First-principles data

Scandium-site magnesium complexed with a missing oxygen atom in cubic Sc2O3 was studied in r²SCAN, where its minimum computed energy of the pair at 4.65 Å relative to the pair at its shortest separation (total charge +1) equals 0.62 eV and its minimum computed energy of the pair at 4.8 Å relative to the pair at its shortest separation (total charge +1) equals 0.43 eV.
Aluminum-site scandium complexed with aluminum-site zirconium in wurtzite AlN (space group No. 186) was studied in r²SCAN, where its minimum computed energy of the pair at 4.37 Å relative to the pair at its shortest separation (total charge +1) equals 0.00 eV.